First-principles data

MgPb$_3$S$_2$Se$_2$ in R$\bar{3}$m, rhombohedral by MACE-MPA-0 (machine-learned potential) => modulus of rigidity (Hill average) 21.26 GPa, Hill-averaged Young's modulus 55.89 GPa, stiffness matrix element C11 69.05 GPa, stiffness matrix element C12 36.33 GPa, stiffness matrix element C13 40.58 GPa, stiffness matrix element C33 81.07 GPa
Ti2AgAl3 in Cmmm by EAM (force field) (remark: doubtful: it relaxed to a cell whose proportions differ from the given one's by over 8%) => modulus of rigidity (Hill average) 19.70 GPa, Hill-averaged Young's modulus 53.89 GPa, ν$_H$ 0.368, v$_L$ (polycrystal) 4.565 km s⁻¹, shear sound speed (polycrystalline) 2.087 km s⁻¹, elastic-constant Debye temperature T$_D$ 270.2 K
AgCuY$_2$Se$_4$ in Pm, monoclinic by MACE-MPA-0 (machine-learned potential) => modulus of rigidity (Hill average) 19.61 GPa, Hill-averaged Young's modulus 52.77 GPa, ν$_H$ 0.345, v$_L$ (polycrystal) 3.899 km s⁻¹, shear sound speed (polycrystalline) 1.895 km s⁻¹, elastic-constant Debye temperature T$_D$ 216.0 K
Ru4CuAl5 in P4/m by SevenNet-0 (machine-learned potential) => modulus of rigidity (Hill average) 52.30 GPa, Hill-averaged Young's modulus 141.7 GPa, stiffness matrix element C11 222.0 GPa, stiffness matrix element C12 127.1 GPa, stiffness matrix element C13 129.8 GPa, stiffness matrix element C33 240.7 GPa
Cu$_3$Ru$_2$Y in P6/mmm, hexagonal by PET-OMat-S (machine-learned potential) => modulus of rigidity (Hill average) 46.67 GPa, Hill-averaged Young's modulus 125.7 GPa, stiffness matrix element C11 189.7 GPa, stiffness matrix element C12 142.5 GPa, stiffness matrix element C13 71.01 GPa, stiffness matrix element C33 280.7 GPa
lanthanum scandate (LaScO$_3$) in R3c, rhombohedral by AM05 => modulus of rigidity (Hill average) 79.31 GPa, Hill-averaged Young's modulus 199.1 GPa, ν$_H$ 0.255, v$_L$ (polycrystal) 6.420 km s⁻¹, shear sound speed (polycrystalline) 3.679 km s⁻¹, elastic-constant Debye temperature T$_D$ 515.6 K
GaPtNiLa in R3m, rhombohedral by SevenNet-0 (machine-learned potential) => modulus of rigidity (Hill average) 26.33 GPa, Hill-averaged Young's modulus 72.57 GPa, stiffness matrix element C11 149.8 GPa, stiffness matrix element C12 81.58 GPa, stiffness matrix element C13 79.57 GPa, stiffness matrix element C33 118.6 GPa
MoTaCr$_2$C$_4$ in Cm, monoclinic by PET-OMat-S (machine-learned potential) => modulus of rigidity (Hill average) 209.0 GPa, Hill-averaged Young's modulus 514.2 GPa, max. Γ phonon freq. (computed cell) 776.4 cm-1, E$_{rel}$ (reference: Pmm2 ordering, 44% unlike pairs) -7.364 meV per atom, ν$_H$ 0.230, v$_L$ (polycrystal) 8.039 km s⁻¹